Simulation summary

Calculations on a random alloy of Ge0.875Cd0.125Se in Pnma with HSE06 (remark: The cell didn't keep the structure that is given, since its atoms moved up to 1.0 Å from their sites, the atoms of one kind of site moved 0.71 Å together and it was strained by 10%, so its values are those of a distorted form) yield a calculated band gap with spin-orbit coupling of 1.17 eV.
Calculations on Cs4AuSe in I4_1/amd, no. 141 with HSE06 yield a calculated band gap with spin-orbit coupling of 0.00 eV.
With r2SCAN, we obtain for Nb2PtZn3 in P63/mmc a calculated band gap with spin-orbit coupling of 0.00 eV.
Calculations on RuIrGaGe in F-43m with HSE06 yield a calculated band gap with spin-orbit coupling of 0.00 eV.
With r2SCAN+rVV10, we obtain for Y6VBi2 in P-62m a calculated band gap with spin-orbit coupling of 0.00 eV.
Calculations on Ba4HgSn11O16 in Pm, no. 6 with r2SCANh yield a calculated band gap with spin-orbit coupling of 1.77 eV, a density of 6.07 g/cm³ and an energy above competing phases of 137 meV/atom.
Calculations on Y4SnSb3 in Pm-3m, no. 221 with r2SCAN+rVV10 yield a calculated band gap with spin-orbit coupling of 0.00 eV.
Calculations on Na4Pt3RhO8 in C2/m, no. 12 with r2SCAN yield a calculated band gap with spin-orbit coupling of 0.09 eV.